La2Al2GeS8 (space group Cmc21) | r2SCAN meta-GGA | maximum longitudinal piezoelectric modulus e: 0.73 C/m² | longitudinal d_max: 13.4 pC/N | maximum shear piezoelectric coefficient d: 12.3 pC/N | magnitude of the hydrostatic piezoelectric coefficient dh: 8.9 pC/N | maximum g33 over all directions: 105 mV m/N | highest electromechanical coupling constant K² (thickness mode): 6.5 %